First-principles data

Q: What does r2SCAN meta-GGA give for Sc2N in P-3m1, No. 164?
A: The frequency of the lowest Γ-point optical mode (negative values denote imaginary frequencies) is 206.9 cm⁻¹.

Task: estimate the r2SCAN meta-GGA result for arsenic replacing oxygen (As_O) in non-crystalline Al40O60 (mean of the individual site values) (remark: the same calculation in HSE06 failed its lab check; a learned potential made the glass).
Answer: trap level Et − Ev (+/0) 2.11 eV, trap level Et − Ev (0/-) 2.45 eV and trap level Et − Ev (+/-) 2.28 eV

Q: What does r2SCAN meta-GGA give for FeCo3Ga2 in P4/mmm?
A: The average on-site harmonic force constant for iron is 191 N/m, the average on-site harmonic force constant for cobalt is 160 N/m and the average on-site harmonic force constant for gallium is 157 N/m.

In experiments on unstrained Fe3Ge (cubic L1_2 (ε1), Pm-3m), the saturation moment per atom is 1.65 μB (0 K).
Q: What does DFT (PBEsol) give for L12 Fe3Ge (+2% [001] uniaxial strain)?
A: The total magnetic moment per atom is 1.56 μ_B/atom.